Computed values

[HSE06+SOC] Al0.1875Ga0.8125As0.25P0.75/GaAs0.3125P0.6875 on GaAs0.375P0.625(110): electron barrier from the first layer into the second = 0.110 eV, hole barrier from the first layer into the second = -0.145 eV, calculated first layer's gap = 2.103 eV, calculated second layer's gap = 2.068 eV